First-principles data

Q: What does r2SCAN meta-GGA give for Al3Se (R-3m)?
A: The heat of formation is -0.06 eV per atom.

Q: What does r²SCAN+rVV10 give for PbLiCs2Br5 (Cmc21)?
A: The heat of formation is -1.65 eV per atom.

Q: What does DFT (PBEsol) give for Au4GeSb3 (Pm-3m)?
A: The heat of formation is -0.01 eV per atom.

Q: What does r2SCAN meta-GGA give for NiTi2Si2 (C2/m)?
A: The heat of formation is -0.81 eV per atom.

Task: estimate the DFT (PBEsol) result for ordered Ba0.25Sr0.75O (Pm-3m).
Answer: heat of formation -2.72 eV per atom

Task: estimate the DFT-LDA result for ordered In1.5Ga0.5S2Te (Cm) (remark: doubtful: it includes the strain energy of another functional's geometry).
Answer: heat of formation -0.48 eV per atom

Q: What does MACE-MPA-0 (machine-learned potential) give for ordered Al0.5In1.5SnS (C2)?
A: The heat of formation is -0.24 eV per atom.

Task: estimate the rev-vdW-DF2 result for Sb2Ga3BP6 (Pmm2) (remark: doubtful: it includes the strain energy of another functional's geometry).
Answer: heat of formation 0.01 eV per atom

Task: estimate the r2SCAN meta-GGA result for ζ′-GaAg2.
Answer: heat of formation -0.01 eV per atom

Q: What does r2SCAN meta-GGA give for Y4CSe2S (P2/m)?
A: The heat of formation is -1.82 eV per atom.

Q: What does mBEEF give for Hg2GeSiAs4 (I-4)?
A: The heat of formation is -0.05 eV per atom.

Task: estimate the r2SCAN meta-GGA result for HgPdCe (P-62m).
Answer: heat of formation -0.71 eV per atom